Calculated properties

formula	space group	theory	result
CsPbZrF7	Cmcm	HSE06	calculated band gap 6.60 eV
rhombohedral Cu2TaNbO6	R3, #146	PBE	hole mass (harmonic mean over directions) 2.340 m_e
rhombohedral Ca$_{2}$SrLi$_{6}$O$_{6}$	R$\bar{3}$	r2SCAN	hole mass in the heaviest direction 2.96 mₑ; holes' distance to the next band at their edge 0.00 eV; electrons' least distance to the next band, among the states near their edge 0.76 eV; holes' least distance to the next band, among the states near their edge 0.00 eV
tetragonal Al$_{2}$AgKCl$_{8}$	I$\bar{4}$	HSE06	calculated least direct gap 5.35 eV